DFT results

BiNaCs₂ [Cmcm] / r2SCAN+rVV10 / electron effective mass along [001]: 0.16 m0 / electron effective mass along the a axis: 0.17 m0 / electron m* (∥ b): 0.19 m0
Mo₃Y₂O₁₂ [P4̄2₁m] / r2SCAN / electron effective mass in the ab plane: 2.3 m0 / electron effective mass along [001]: 1.6 m0
Fe₄CaRaO₈ [P3̄1m] / r2SCAN+U / electron effective mass in the ab plane: 20 m0 / electron effective mass along [001]: 41 m0
TiCaN₂ [Pna2₁] / r2SCAN / electron effective mass along [001]: 0.45 m0 / electron effective mass along the a axis: 2.0 m0 / electron m* (∥ b): 3.0 m0
PtNiY₂O₆ [P2₁/c] / r2SCAN+U / electron effective mass along the a axis: 1.9 m0 / electron m* (∥ b): 2.0 m0 / out-of-plane (⊥ ab) electron effective mass m*: 40 m0
SnGaBaH [P3m1] / r2SCAN / electron effective mass in the ab plane: 0.036 m0 / electron effective mass along [001]: 0.38 m0
ScAuS₂ [C2/m] / r2SCAN / electron m* (∥ b): 0.32 m0 / electron m* at 10° relative to the c axis: 0.55 m0 / m_n* at 10° to the bc-plane normal: 0.73 m0
PdLaF₆ [P1̄] / r2SCAN / electron effective mass at 4° from [110]: 3.4 m0 / electron effective mass at 12° from [101̄]: 8.4 m0 / electron effective mass at 5° from [11̄1]: 41 m0